Computed values

DFT (r2SCAN) predicts that LaSnOS2 in P4/nmm has a density of states at the Fermi level with spin-orbit coupling of 0.22 per eV per atom.
DFT (r2SCAN) predicts that orthorhombic AuGeS in Pmn2$_{1}$ has a density of states at the Fermi level with spin-orbit coupling of 0.39 per eV per atom.
DFT (r2SCAN) predicts that cubic NbW$_{3}$ in Fm-3m has a density of states at the Fermi level with spin-orbit coupling of 0.43 per eV per atom and a cohesive energy E$_{c}$ including the spin-orbit interaction of 7.34 eV per atom.
DFT (r2SCAN) predicts that tetragonal Sc$_{2}$TiIr$_{3}$ in P4/mmm has a density of states at the Fermi level with spin-orbit coupling of 0.45 per eV per atom and a cohesive energy E$_{c}$ including the spin-orbit interaction of 6.34 eV per atom.
DFT (r2SCAN) gives cubic TiRhIrIn in F-43m a density of states at the Fermi level with spin-orbit coupling of 0.54 per eV per atom.
r²SCAN+rVV10 gives tetragonal Pb$_{4}$PuTe$_{5}$ in I4/mmm a density of states at the Fermi level with spin-orbit coupling of 0.72 per eV per atom.
r²SCAN+rVV10 predicts that ZrSnSe3S in Pmn21 has a density of states at the Fermi level with spin-orbit coupling of 0.04 per eV per atom.
DFT (r2SCAN) predicts that orthorhombic LaIr$_{3}$Si$_{2}$ in Imma has a density of states at the Fermi level with spin-orbit coupling of 0.22 per eV per atom and a cohesive energy E$_{c}$ including the spin-orbit interaction of 6.40 eV per atom.